Calculated properties

crystal & symmetry & functional & result \\
\hline
SrLiSbTe3 & P2_1/m & DFT-PBEsol & conventional cell volume (12 atoms) 369.4 Å³ \\
CuNb4C2S4 & P3m1 & r²SCAN+rVV10 & unit cell volume (11 atoms) 167.8 Å³ \\